Crystal  Space group  Functional  Result
Mn2RhPd  Cmmm  r2SCAN  hull distance 15 meV per atom; cohesive energy Ec 4.47 eV per atom; N(EF) 0.59 per eV per atom; band value of the electronic specific heat coefficient 5.60 mJ/(mol K²); crystal density 9.27 g/cc
Ac2IrTe  R-3m  r2SCAN+rVV10  hull distance 0.0 meV per atom; cohesive energy Ec 5.70 eV per atom; N(EF) 0.58 per eV per atom; band value of the electronic specific heat coefficient 5.52 mJ/(mol K²); crystal density 9.72 g/cc; formation energy E_f calculated with spin–orbit coupling (SOC) -1.225 eV per atom
Hf2Nb2Ru  I4/mmm  r2SCAN  hull distance 33 meV per atom; cohesive energy Ec 6.69 eV per atom; N(EF) 0.97 per eV per atom; band value of the electronic specific heat coefficient 11.45 mJ/(mol K²); crystal density 11.73 g/cc; formation energy E_f calculated with spin–orbit coupling (SOC) -0.319 eV per atom
Sr₂AlTe₄  #11  r2SCAN+rVV10  hull distance 58 meV per atom; cohesive energy Ec 3.84 eV per atom; N(EF) 0.06 per eV per atom; band value of the electronic specific heat coefficient 0.98 mJ/(mol K²); crystal density 5.08 g/cc; formation energy E_f calculated with spin–orbit coupling (SOC) -1.309 eV per atom